First-principles data

SrAgF5 (space group C2/c) was studied in r2SCAN, where its occupation n_4d per Ag atom equals 8.9, its barycentre of the filled part of the Ag 4d band referenced to the valence band edge Ev equals -3.87 eV, its occupation n_2p per F atom equals 5.7 and its barycentre of the filled part of the F 2p band referenced to the valence band edge Ev equals -2.61 eV.
Within r2SCAN, Zn3Cu3Ni5 (space group P1, No. 1) is found to have an elastic tensor component C44 of 95.1 GPa, an elastic tensor component C55 of 67.5 GPa, an elastic tensor component C66 of 65.8 GPa, an elastic tensor component C14 of -11.0 GPa, an elastic tensor component C15 of -21.4 GPa and an elastic tensor component C16 of -25.2 GPa.
Within r2SCAN+rVV10 shifted to the HSE06 gap, RuTl3Br7 (space group P1, No. 1) is found to have a computed onset energy in excess of the band gap Eg of 0.22 eV, a direct absorption onset at α = 10 μm⁻¹ of 1.44 eV, an absorption coefficient at 589 nm from direct transitions of 18 per μm and a η_max of an ideal 0.5 μm thick solar cell (direct transitions only) of 26.2 %.
The (111) facet of InAg (space group Pm-3m, No. 221) was studied in r2SCAN+rVV10 (remark: perhaps lowered by a distortion), where its surface energy γ equals 0.57 J m-2.
Within r2SCAN, Co6Ge2Si (space group Amm2) is found to have a Bader volume averaged over Co sites of 10.9 Å³, a Bader volume averaged over Ge sites of 13.2 Å³ and a Bader volume averaged over Si sites of 10.3 Å³.
AlScCu2Se4 (space group I-42m, No. 121) was studied in PBEsol, where its volume per atom equals 22.4 Å³/atom.
Am2C3N6 (space group C2/m, No. 12) was studied in r2SCAN, where its magnetisation μ0M equals 0.92 T and its spin polarization ratio at the Fermi level equals 100 %.
Within r2SCAN, ScRaAtO6 (space group P312, No. 149) is found to have a me* of 0.71 mₑ.
BiN2F5 (space group Immm, No. 71) was studied in r2SCAN+rVV10, where its computed electronic band gap equals 3.11 eV.
AlZnCuAg (space group P4mm, No. 99) was studied in r2SCAN, where its formation energy equals -0.09 eV per atom.
A Mg_{i} center in Mg3TeO6 (space group R-3, No. 148) was studied in DD-RSH-CAM (remark: further charges may be stable), where its (1+/2+) thermodynamic transition level above the valence band edge equals 5.94 eV, its (1+/2+) thermodynamic transition level below the conduction band edge equals 1.29 eV, its (0/1+) thermodynamic transition level above the valence band edge equals 6.08 eV and its (0/1+) thermodynamic transition level below the conduction band edge equals 1.15 eV.
Within PET-OMat-S (machine-learned potential), FeLaF6 (space group Fm-3m, No. 225) (-1.6% biaxial strain in the (110) plane) is found to have a lowest ω_opt(Γ) (< 0 if imaginary) of -53.18 cm^-1.
Within HSE06, Zr on Ti's site in amorphous SrTiO3 (mean over sites) (remark: this method failed its lab check; a learned potential made the glass; the carrier often lies away from the defect) is found to have a (0/1+) thermodynamic transition level above the valence band edge of 0.85 eV, a (0/1+) thermodynamic transition level below the conduction band edge of 3.95 eV, a (1−/0) thermodynamic transition level above the valence band edge of 4.06 eV and a (1−/0) thermodynamic transition level below the conduction band edge of 0.75 eV.
Within r2SCAN+rVV10, BaSeS3 (space group Pnma) is found to have a volume per atom of 26.4 Å³/atom.
Within r2SCAN, GaPt4Mn3 (space group I4/mmm, No. 139) is found to have a rigidity modulus of 81.1 GPa, a Young's modulus of 212 GPa, a ν of 0.31, a theoretical density of 14.3 g/cm3, a bulk modulus (K) of 185 GPa and an AU of 0.37.
Within r2SCAN+rVV10, AgScSn2Te4 (space group P2/m) is found to have a rigidity modulus of 25.2 GPa, a Young's modulus of 65.4 GPa, a ν of 0.29, a theoretical density of 6.47 g/cm3, a bulk modulus (K) of 53.1 GPa and an AU of 1.1.